orthorhombic YHfSe2F3 [Imm2, No. 44]
functional: r²SCAN
unit cell volume (Z = 4): 758.0 Å³

tetragonal Ti2TaAl [P4/mmm, No. 123]
functional: WC
unit cell volume: 66.41 Å³
number of atoms in the cell: 4
volume per atom: 16.60 Å³

tetragonal TaPtCoAl [P4mm, No. 99]
functional: r²SCAN
unit cell volume (Z = 1): 55.18 Å³

Sr2LaNbO6 [R-3]
functional: r2SCAN+D3(BJ)
unit cell volume (hexagonal axes): 452.9 Å³
number of atoms in the cell: 30
volume per atom: 15.10 Å³

KRbMn2F6 [Fm-3m]
functional: PBE
unit cell volume (40 atoms): 619.2 Å³

Fe2Si [P-3m1]
functional: r²SCAN
remark: doubtful
unit cell volume (Z = 2): 63.69 Å³

monoclinic YScCu4 [C2/m, No. 12]
functional: PBEsol
unit cell volume (Z = 2): 189.9 Å³

tetragonal MgCd2WN4 [I-42m, No. 121]
functional: r²SCAN
unit cell volume: 232.5 Å³
number of formula units Z: 2

monoclinic CaGe4O9 [C2, No. 5]
functional: HISS
unit cell volume: 335.6 Å³
number of atoms in the cell: 28
volume per atom: 11.98 Å³

MgZnO2 [P4/mmm]
functional: LDA
unit cell volume: 36.69 Å³
number of formula units Z: 1

orthorhombic Ca3Ag4In4 [Immm, No. 71]
functional: r²SCAN
unit cell volume: 537.5 Å³
number of atoms in the cell: 22
volume per atom: 24.43 Å³

rhombohedral In3As2 [R-3m, No. 166]
functional: PET-OMAD-S (machine-learned potential)
unit cell volume (hexagonal axes, 15 atoms): 357.4 Å³
volume per atom: 23.83 Å³